First-principles data

Cl7K3Mn2 (space group I4/mmm) / r2SCAN+U+rVV10 / net moment: 0.00 μB per atom
AsInSZn (space group R3m) / r2SCAN+rVV10 / net moment: 0.00 μB per atom
NiGa2Se4 (space group I-4) / DFT (r2SCAN) / net moment: 0.29 μB per atom
O5Ta2Zn (space group Amm2) / DFT (r2SCAN) / net moment: 0.00 μB per atom
AlTc2Ti3 (space group P4/mmm) / DFT (r2SCAN) / net moment: 0.00 μB per atom
C18H18CuN8O16 (space group P-1) / r2SCAN+rVV10 / net moment: 0.02 μB per atom
FeMn2Ni2Pt (space group P3m1) / SOGGA / net moment: 1.78 μB per atom
Cr2FeO8Sr (space group P-3m1), +1% [11-20] uniaxial strain / DFT (r2SCAN) / net moment: 0.33 μB per atom
(101) Ga4Mn2Sc surface (space group I4/mmm), 7.9 Å thin film / DFT (r2SCAN) / net moment: 1.03 μB per atom
TaMo4C5 (space group P63/mmc) / DFT (r2SCAN) / net moment: 0.00 μB per atom
Co3NbP2 (space group Pm) / r2SCAN+rVV10 / net moment: 0.29 μB per atom
full-Heusler Fe2GeTi, at the lattice parameters of TiFe2Si / DFT (PBEsol) / net moment: 0.00 μB per atom
Cr2Se9 (space group C2/c) / r2SCAN+rVV10 / net moment: 0.00 μB per atom
CaNi10Y (space group Pmmm) / DFT (r2SCAN) / net moment: 0.37 μB per atom
AlGe2La6 (space group Immm) / DFT (r2SCAN) / net moment: 0.06 μB per atom
La3N4Zr (space group P6_3/mmc) / DFT (r2SCAN) / net moment: 0.00 μB per atom
Co2IrPt2 (space group P4/n) / DFT (PBEsol) (remark: doubtful: two programs disagree under PBEsol) / net moment: 0.76 μB per atom
CoZr2 (space group I4/mmm) / revTPSS / net moment: 0.41 μB per atom
LaMnNi2 (space group R-3m) / DFT (r2SCAN) / net moment: 0.00 μB per atom
AgF5Li (space group I-4) / DFT (r2SCAN) / net moment: 0.00 μB per atom
FeRh9Sc2 (space group P4/mmm) / DFT (r2SCAN) / net moment: 0.36 μB per atom
β-InSe / optB86b-vdW / net moment: 0.00 μB per atom
MnNa2O8P2Sr (space group P-3m1), at the lattice parameters of Na2BaMnP2O8 / DFT (PBEsol) / net moment: 0.36 μB per atom
Bi4Ca5Pb6Te18 (space group C2/m) / r2SCAN+rVV10 / net moment: 0.00 μB per atom